Calculated properties

RuCo3Ge2Si2 (Cm) by r2SCAN meta-GGA → cell volume V (Z = 2) 207.3 Å³, volume per atom 12.96 Å³
Dy2FeNi2B6 (Cmmm) by DFT (PBE) → volume of the unit cell (22 atoms) 232.1 Å³
HfZr3Ni6 (Cm) by PET-OMat-S (machine-learned potential) → volume of the unit cell 305.7 Å³, number of formula units Z 2
alpha-zinc chloride by r2SCAN+rVV10 → cell volume V 288.4 Å³, number of formula units Z 4, volume per atom 24.03 Å³
TaAsP (Cm) by DFT (PBEsol) → unit-cell volume 199.5 Å³, number of atoms in the cell 12
hcp Al (P63/mmc) by EAM (force field) → cell volume V 33.97 Å³, number of atoms in the cell 2
Ba2ZnV2O8 (P21/c) by HSEsol → conventional cell volume (52 atoms) 767.5 Å³
C16H34Cu2N8O2PtS4 (P-1) by r2SCAN+rVV10 → unit cell volume 654.6 Å³, number of formula units Z 1, volume per atom 9.770 Å³
GeScSbS4 (I-4m2) by PET-OMAD-S (machine-learned potential) → cell volume 297.7 Å³, number of atoms in the cell 14, volume per atom 21.26 Å³
LiY2AuO2Te2 (P-4m2) by r2SCAN meta-GGA → cell volume V 158.5 Å³, number of atoms in the cell 8, volume per atom 19.81 Å³
TaAu (Cmme) by OFR2 → cell volume 138.5 Å³, number of atoms in the cell 8, volume per atom 17.31 Å³
ordered Sn0.1Si0.4Ge0.5 (I-4m2) by GFN1-xTB (tight binding) → conventional cell volume (20 atoms) 479.6 Å³
Pd3FeAg2 (P4/mmm) by HSE06 hybrid DFT → unit-cell volume (6 atoms) 93.85 Å³, volume per atom 15.64 Å³
ScSbSTe2 (Cm) by PET-MAD-S 1.6 (machine-learned potential) → volume of the unit cell (20 atoms) 603.4 Å³
YRh2 (Fd-3m) by DFT (PBE) → volume of the conventional unit cell 429.2 Å³, number of atoms in the cell 24, volume per atom 17.88 Å³
HfPN3 (Amm2) by DFT (PBEsol) → volume of the unit cell (10 atoms) 143.0 Å³